crystal  space group  theory  remark  result
C3H7NS  P212121  r2SCAN+rVV10  -  unit-cell volume (Z = 4) 459.4 Å³
NiCu6  R-3  PBEsol  -  volume of the unit cell (hexagonal axes, 21 atoms) 233.9 Å³; volume per atom 11.14 Å³
PtGe64  R-3m  r2SCAN+rVV10  -  volume of the conventional unit cell (hexagonal axes) 4393 Å³; number of atoms in the cell 195
Zr2Ir7Te  I4/mmm  PBE  -  unit cell volume (Z = 4) 717.2 Å³
Ba2Cu2Cd2S5  C2/m  HSE06  -  conventional cell volume 514.6 Å³; number of formula units Z 2
NaSbTe2  R-3m  r2SCAN  -  unit cell volume (hexagonal axes) 380.6 Å³; number of atoms in the cell 12
HfSSe  P2/m  MACE-MPA-0+D3(BJ) (machine-learned potential)  -  conventional cell volume (6 atoms) 135.9 Å³; volume per atom 22.65 Å³
Hf3S4Se2  P31m  HSE06+D3  -  unit cell volume (Z = 1) 213.6 Å³
CoNi4Cu5  P-6m2  EAM (force field)  -  conventional cell volume 115.2 Å³; number of formula units Z 1
CsCl-type HfRu  -  PBEsol  -  unit cell volume (Z = 1) 32.87 Å³
rhombohedral K2Sn2O3  -  PBE  -  conventional cell volume (hexagonal axes, 21 atoms) 471.6 Å³
hexagonal LiMnBO3  -  r2SCAN  -  unit cell volume 180.4 Å³; number of atoms in the cell 18
PdNiSi  F-43m  r2SCAN  -  unit cell volume (Z = 4) 171.0 Å³; volume per atom 14.25 Å³
Th6GeSi2  I4/mcm  r2SCAN  -  cell volume V 990.4 Å³; number of atoms in the cell 36
double perovskite Ba2ZnMoO6  -  LDA  -  volume of the conventional unit cell (Z = 4) 513.2 Å³; volume per atom 12.83 Å³
Ti5Se3S7  Cm  r2SCAN+rVV10  -  cell volume V 605.1 Å³; number of formula units Z 2; volume per atom 20.17 Å³
AgCuAl6  P4/mmm  MACE-MPA-0 (machine-learned potential)  -  unit cell volume (8 atoms) 127.0 Å³
SrYAgCl6  P-31c  r2SCAN+rVV10  -  unit cell volume (Z = 2) 506.5 Å³
KCd2Zn2Sb3  P6_3/mmc  r2SCAN+rVV10  -  volume of the conventional unit cell (Z = 2) 462.9 Å³; volume per atom 28.93 Å³
Rb2AgCuCl6  I4/mmm  r2SCAN+rVV10  -  cell volume 487.0 Å³; number of formula units Z 2
B2 CsI  -  PBEsol  -  volume of the unit cell 91.84 Å³; number of atoms in the cell 2
spinel Zr3N4  -  r2SCAN  -  unit-cell volume 763.3 Å³; number of atoms in the cell 56
Ba2BeAs2  Cmce  r2SCAN  -  conventional cell volume 655.4 Å³; number of formula units Z 4
ZnTe  -  Stillinger-Weber (force field)  -  unit-cell volume 227.1 Å³; number of formula units Z 4
NiAuSn2  P-3m1  r2SCAN  -  cell volume 78.12 Å³; number of atoms in the cell 4
Zr4PtIn3  P4/mmm  r2SCAN  -  volume of the conventional unit cell (8 atoms) 168.1 Å³
BaFe3Pb6  Cmcm  PBE  -  cell volume V (40 atoms) 1066 Å³
ordered In0.5Al0.5P0.25As0.75  R3m  PBEsol  -  unit cell volume (hexagonal axes) 593.9 Å³; number of atoms in the cell 24; volume per atom 24.75 Å³
TiSiO4  F-43m  BLYP  -  volume of the unit cell (24 atoms) 514.9 Å³; volume per atom 21.46 Å³
YSc2N3  I4/mmm  PET-MAD-S 1.6 (machine-learned potential)  -  unit cell volume (Z = 2) 150.4 Å³; volume per atom 12.54 Å³
TiPd2Ag4  C2/m  EAM (force field)  doubtful: it relaxed to a cell whose proportions differ from the given one's by over 8%  unit cell volume 230.7 Å³; number of formula units Z 2
MgZn2Se2Te  P3m1  r2SCAN  -  conventional cell volume (Z = 1) 155.7 Å³